We ran r2SCAN+rVV10 on ThTe(110) [Pm-3m] on top of Hf(0001) [P63/mmc] and found that its interface separation energy is 2.49 J/m², its shortest nearest-neighbour distance across the interface is 2.87 Å and its contact potential difference Φ(ThTe) − Φ(Hf) is -2.02 eV.

We ran r2SCAN+rVV10 on La3TaO7(001) [Cmcm] on top of CaSnO3(001) [Pnma] and found that its interface separation energy is 1.67 J/m² and its shortest nearest-neighbour distance across the interface is 2.06 Å.

We ran r2SCAN+rVV10 with HSE06 band edges on a S-on-F substitution in F2 O3 Te2 (space group P-1, triclinic) (crystallographic site 2i, (x, y, z) = (0.18, 0.46, 0.71)) (remark: further charges may be stable) and found that its charge-state transition level (+1/+3) referenced to the VBM is 1.38 eV, its charge-state transition level (+1/+3) under the CBM is 3.28 eV, its charge-state transition level (0/+1) referenced to the VBM is 1.57 eV, its charge-state transition level (0/+1) under the CBM is 3.09 eV, its charge-state transition level (−1/0) referenced to the VBM is 1.79 eV and its charge-state transition level (−1/0) under the CBM is 2.87 eV.

When the H interstitial in Cd7 Hg1 Te8 (space group F-43m, cubic) is calculated with r2SCAN+rVV10 with HSE06 band edges, the charge-state transition level (−1/+1) referenced to the VBM is 1.09 eV and the charge-state transition level (−1/+1) under the CBM is 0.19 eV.

When Cr1 F6 In1 (space group R-3, rhombohedral) is calculated with r2SCAN+U, the net magnetization is 0.4 μB per atom.

We ran r²SCAN on Pd2 Sr3 (space group R-3, rhombohedral) and found that its average Bader volume per Sr atom is 24.4 Å^3 and its average Bader volume per Pd atom is 40.5 Å^3.

We ran r2SCAN+rVV10 on Sb1 Sn2 Te3 Y6 (space group C2/m, monoclinic) and found that its imaginary dielectric function ε_2 (interband only) at 3 eV is 9.1 and its imaginary dielectric function ε_2 (interband only) at 5 eV is 8.9.

When Mg2LaWO6 (space group R3) is calculated with SevenNet-0 (machine-learned potential) (remark: without LO-TO splitting), the top zone-centre optical mode is 720 1/cm.

When Ag3 Ba2 In4 Zn1 (space group P-4m2, tetragonal) is calculated with r²SCAN, the Ba 5d partial density of states at the Fermi level per eV per Ba atom is 0.77, the Ag 4d partial density of states at the Fermi level per eV per Ag atom is 0.063, the Zn 3d partial density of states at the Fermi level per eV per Zn atom is 0.011, the In 5s partial density of states at the Fermi level per eV per In atom is 0.049 and the In 5p partial density of states at the Fermi level per eV per In atom is 0.81.

When Ag2 Hg1 Se2 Sn1 Te2 (space group Fmm2, orthorhombic) is calculated with r2SCAN + spin-orbit coupling (remark: The undoped crystal's own electrons and holes change the coefficient by 10 μV/K or more up to 10¹⁹ per cm³ at 300 K, up to 10²⁰ at 600 K and up to 10²⁰ at 900 K, and the second set's often at heavier doping and lower temperature too. Those values, of which some even have their sign reversed, hang on the overlap, and on giving electrons and holes the same relaxation time. r2SCAN can close a real gap. HSE06 gives these bands a gap of 0.12 eV), the intrinsic S at 300 K is -27 μV K⁻¹, the intrinsic S at 600 K is -36 μV K⁻¹ and the intrinsic S at 900 K is -38 μV K⁻¹.

We ran r2SCAN+U on K1 Mo5 O13 (space group P21, monoclinic) and found that its K phonon band center is 109 1/cm, its Mo phonon band center is 244 1/cm and its O phonon band center is 428 1/cm.

We ran r²SCAN on Cs3 F3 O3 Te1 (space group R3, rhombohedral) and found that its E above hull is 0.0 meV atom⁻¹, its atomisation energy per atom is 3.69 eV/atom, its theoretical density is 4.85 g/cm³ and its heat of formation with spin-orbit effects included is -2.136 eV/atom.

When Cr1 Cu1 Hf1 S4 (space group Cm, monoclinic) (T = 300 K) is calculated with r²SCAN, the κ_L along a in a single 100 nm grain is 1.2 W/(m K), the lattice thermal conductivity along the b axis within a single 100 nm grain is 3.7 W/(m K) and the lattice contribution to the thermal conductivity along c within one grain of size 100 nm is 2.0 W/(m K).

We ran AM05 on Ba1 Bi1 F1 Se2 (space group P4/nmm, tetragonal) (+1.5% axial strain along [110] at fixed cross-section) and found that its calculated band gap E_g is 0.7 eV.

When the (110) surface of Hf4 N5 Ti1 (space group I4/m, tetragonal) (slab thickness = 19.9 Å) is calculated with r²SCAN, the surface energy σ is 2.4 J/m².

When Mg1 Pt4 (space group I4/m, tetragonal) is calculated with r²SCAN, the μ_0M is 0.070 T and the P(E_F) is 0.0 %.

When Au3 Ru1 Y4 (space group P4/mmm, tetragonal) is calculated with r²SCAN, the imaginary dielectric function ε_2 (interband only) at 3 eV is 7.4 and the imaginary dielectric function ε_2 (interband only) at 5 eV is 8.3.

When Bi1 Ni1 Zr3 (space group P21/m, monoclinic) is calculated with r²SCAN, the D(E_F) with spin-orbit interaction is 0.61 per eV per atom.

When Ba2 Sc1 Sn2 Zr1 (space group P-4m2, tetragonal) is calculated with r2SCAN+rVV10, the bulk modulus B is 36 GPa.

We ran r²SCAN on Bi1 C1 Zr2 (space group P63/mmc, hexagonal) and found that its real part of the dielectric constant at a wavelength of 633 nm is -1.4 and its imaginary permittivity ε″ at 633 nm is 16.

We ran r2SCAN+rVV10 on In(101) [I4/mmm] on top of TiAl(110) [P4/mmm], lattice match 3 and found that its interface separation energy is 1.99 J/m², its shortest nearest-neighbour distance across the interface is 2.85 Å and its contact potential difference Φ(In) − Φ(TiAl) is -0.176 eV.

We ran r²SCAN on Al1 Cu4 Y2 Zn3 (space group P-4m2, tetragonal) and found that its wavelength at the reflectance minimum is 410 nm and its reflectance at the dip is 38 %.

When conduction electrons in B1 Se3 Tl1 (space group Cc, monoclinic) is calculated with r2SCAN + spin-orbit coupling (remark: The undoped crystal's own electrons and holes change the coefficient by 10 μV/K or more up to 10¹⁸ per cm³ at 900 K, and the second set's often at heavier doping and lower temperature too. Those values hang on the gap, and on giving electrons and holes the same relaxation time. r2SCAN usually makes a gap too narrow. HSE06 gives these bands a gap of 1.56 eV), the maximum power factor divided by relaxation time at 300 K is 5.5 ×10¹⁰ W/(m K² s), the maximum power factor divided by relaxation time at 600 K is 16 ×10¹⁰ W/(m K² s) and the maximum power factor divided by relaxation time at 900 K is 26 ×10¹⁰ W/(m K² s).

We ran r2SCAN+rVV10 on Ag1 Se5 Sr2 Zr1 (space group Cmc21, orthorhombic) and found that its DOS(E_F) is 0.39 per eV per atom.

When Au2 Pu1 Rb1 Sb2 (space group P-3m1, trigonal) is calculated with r2SCAN+rVV10, the Pu-site μ_spin magnitude (incl. SOC) is 4.81 Bohr magnetons.

We ran r2SCAN+U on Cr2 Mn1 O24 P6 Ti3 (space group P1, triclinic) and found that its phosphorus 3p occupation number per atom is 1.0, its phosphorus 3p band centre (filled states only, valence band top at zero) is -7.66 eV, its oxygen 2p occupation number per atom is 5.0 and its oxygen 2p band centre (filled states only, valence band top at zero) is -5.45 eV.

When Cu2 In2 S1 Te3 (space group C2, monoclinic) is calculated with r2SCAN + spin-orbit coupling (remark: The undoped crystal's own electrons and holes change the coefficient by 10 μV/K or more up to 10¹⁸ per cm³ at 600 K and up to 10¹⁹ at 900 K, and the second set's often at heavier doping and lower temperature too. Those values, of which some even have their sign reversed, hang on the gap, and on giving electrons and holes the same relaxation time. r2SCAN usually makes a gap too narrow. HSE06 gives these bands a gap of 0.85 eV), the intrinsic S at 300 K is -430 μV K⁻¹, the intrinsic S at 600 K is -215 μV K⁻¹ and the intrinsic S at 900 K is -154 μV K⁻¹.

When PbCd2S2Se (space group Cmc21) is calculated with OFR2, the electron effective mass m* is 0.68 m_e.

When a neutral Ru-on-Pt antisite (site 2 of 5) in Pd1 Pt14 Ru1 (space group P4/mmm, tetragonal) (32-atom simulation cell) is calculated with r²SCAN, the density of states N(E) averaged over approximately E_F ± 0.4 eV is 1.430 states/eV per atom.

We ran r²SCAN on Co3 Fe1 (space group C2/m, monoclinic) and found that its elastic constant C44 is 155 GPa, its elastic constant C55 is 126 GPa, its elastic constant C66 is 159 GPa, its elastic constant C15 is 40.6 GPa, its elastic constant C25 is -1.1 GPa and its elastic constant C35 is -39.9 GPa.

We ran r²SCAN on Ge1 Li2 Mn1 Se4 (space group I-42m, tetragonal) (UUD spin structure) and found that its maximum atom-resolved spin moment is 4.317 Bohr magnetons and its energy relative to the ferromagnetically initialized state is -5.175 meV per Mn atom.

We ran r2SCAN shifted to the HSE06 gap on B3 S10 Tl3 (space group P-1, triclinic) and found that its lowest photon energy with direct absorption coefficient α_dir ≥ 1 μm⁻¹ is 2.97 eV, its calculated E_onset − E_g is 0.26 eV, its lowest photon energy with direct absorption coefficient α_dir ≥ 10 μm⁻¹ is 3.33 eV, its direct optical absorption coefficient α at λ = 589 nm is 0.00 per μm and its ideal PCE at 0.5 μm absorber thickness (direct transitions only) is 4.8 %.